Computed values

triclinic C<sub>2</sub>H<sub>8</sub>ClNOGe (P-1), 4.5 GPa
functional: HSE06+D3
V/N: 8.7 A^3/atom

beta-LiIO<sub>3</sub>
functional: DFT (r2SCAN)
valence-band separation E<sub>v1</sub> − E<sub>v2</sub>: 0.00 eV